DFT results

formula  space group  theory  result
C6H18Br4N2Po  Cc  r²SCAN+rVV10  Po 6p orbital occupancy per atom 3.3; band center ε_6p − E_VBM of occupied Po states -2.36 eV; Br 4p orbital occupancy per atom 5.5; band center ε_4p − E_VBM of occupied Br states -2.29 eV
K3CuTe2  R-3c  r²SCAN+rVV10  Te 5p orbital occupancy per atom 5.2; band center ε_5p − E_VBM of occupied Te states -1.10 eV
NaLi2IBr2  Cmc21  r²SCAN+rVV10  I 5p orbital occupancy per atom 5.7; band center ε_5p − E_VBM of occupied I states -0.57 eV; Br 4p orbital occupancy per atom 5.8; band center ε_4p − E_VBM of occupied Br states -1.34 eV
NiFe2(PO4)3  R-3c  r²SCAN+U  Ni 3d orbital occupancy per atom 8.1; normalized first moment of the occupied Ni 3d projected density of states about EF -2.79 eV; Fe 3d orbital occupancy per atom 5.6; normalized first moment of the occupied Fe 3d projected density of states about EF -5.73 eV; P 3p orbital occupancy per atom 1.0; normalized first moment of the occupied P 3p projected density of states about EF -5.12 eV